Computed values

With PBEsol+D3, we obtain for ZnSnO2 (Pmmn) a calculated band gap of 0.57 eV.